We ran r2SCAN+rVV10 on orthorhombic ZnLaTlTe₃ (Cmcm) and found that its E_f is -1.03 eV/atom. When tetragonal AlMoMn₂ (P4/mmm) is calculated with r²SCAN, the ε1 at 633 nm is 9.5 and the ε2 at 633 nm is 18.